Calculated properties

SrLaAgS<sub>3</sub> (P2<sub>1</sub>/m), temp. 300 K | r2SCAN+rVV10 | κ<sub>lat</sub>: 1.2 W/m·K | monoisotopic lattice thermal conductivity: 1.2 W/m·K | lattice thermal conductivity at a crystallite size of 100 nm: 0.95 W/m·K | thermal diffusivity due to phonons: 0.71 mm²/s | C<sub>V</sub>/V: 1.65 MJ/(m³ K) | anharmonic linewidth/frequency (heat-capacity-weighted, %): 4.6
BiSiTe<sub>3</sub> (R-3), temp. 600 K | r2SCAN+rVV10 | a-axis lattice thermal conductivity: 1.4 W/m·K | lattice thermal conductivity κ<sub>l</sub> in the b direction: 1.4 W/m·K | c-axis lattice thermal conductivity: 0.40 W/m·K
LuV<sub>2</sub>O<sub>6</sub> (P-1), temp. 600 K | r2SCAN+U | a-axis lattice thermal conductivity: 2.4 W/m·K | lattice thermal conductivity κ<sub>l</sub> in the b direction: 2.3 W/m·K | c-axis lattice thermal conductivity: 3.2 W/m·K
Hf<sub>2</sub>N<sub>2</sub>Se (P6<sub>3</sub>/mmc), temp. 600 K | r²SCAN | κ<sub>lat</sub>: 7.9 W/m·K | monoisotopic lattice thermal conductivity: 8.1 W/m·K | lattice thermal conductivity at a crystallite size of 100 nm: 6.1 W/m·K | thermal diffusivity due to phonons: 3.1 mm²/s | C<sub>V</sub>/V: 2.60 MJ/(m³ K) | anharmonic linewidth/frequency (heat-capacity-weighted, %): 1.5
CaBi<sub>2</sub>RuO<sub>8</sub> (P2/m), temp. 300 K | r²SCAN | a-axis lattice thermal conductivity: 4.1 W/m·K | lattice thermal conductivity κ<sub>l</sub> in the b direction: 4.3 W/m·K | c-axis lattice thermal conductivity: 4.0 W/m·K
RbTmS<sub>2</sub> (R-3m), temp. 300 K | r2SCAN+rVV10 | a-axis lattice thermal conductivity: 5.9 W/m·K | lattice thermal conductivity κ<sub>l</sub> in the b direction: 5.9 W/m·K | c-axis lattice thermal conductivity: 3.2 W/m·K
Mn7Pd9 (I4/mmm), at 600 K | r²SCAN (remark: metallic, and in good metals electrons carry most of the heat; by PBEsol, their part is 56 W/(m K) at 300 K; the lattice part leaves out scattering by electrons, so may be too high) | κ<sub>lat</sub>: 2.9 W/m·K | monoisotopic lattice thermal conductivity: 2.9 W/m·K | lattice thermal conductivity at a crystallite size of 100 nm: 2.4 W/m·K | thermal diffusivity due to phonons: 1.0 mm²/s | C<sub>V</sub>/V: 2.77 MJ/(m³ K) | anharmonic linewidth/frequency (heat-capacity-weighted, %): 2.8
CuNi<sub>2</sub>TeO<sub>6</sub> (P1), temp. 600 K | r2SCAN+U | a-axis lattice thermal conductivity: 4.4 W/m·K | lattice thermal conductivity κ<sub>l</sub> in the b direction: 4.0 W/m·K | c-axis lattice thermal conductivity: 4.2 W/m·K
1T-tin disulfide, temp. 600 K | r2SCAN+rVV10 | a-axis lattice thermal conductivity: 7.6 W/m·K | lattice thermal conductivity κ<sub>l</sub> in the b direction: 7.6 W/m·K | c-axis lattice thermal conductivity: 1.1 W/m·K
ZrVO<sub>4</sub> (P2/c), temp. 600 K | r2SCAN+U | κ<sub>lat</sub>: 4.6 W/m·K | monoisotopic lattice thermal conductivity: 4.6 W/m·K | lattice thermal conductivity at a crystallite size of 100 nm: 3.9 W/m·K | thermal diffusivity due to phonons: 1.3 mm²/s | C<sub>V</sub>/V: 3.64 MJ/(m³ K) | anharmonic linewidth/frequency (heat-capacity-weighted, %): 4.0
BiPtAlO<sub>6</sub> (P-31c), temp. 600 K | r²SCAN | a-axis lattice thermal conductivity: 8.6 W/m·K | lattice thermal conductivity κ<sub>l</sub> in the b direction: 8.6 W/m·K | c-axis lattice thermal conductivity: 8.1 W/m·K
ZnMnSnO4 (P4122), at 300 K | r2SCAN+U | a-axis lattice thermal conductivity: 6.1 W/m·K | lattice thermal conductivity κ<sub>l</sub> in the b direction: 6.1 W/m·K | c-axis lattice thermal conductivity: 6.8 W/m·K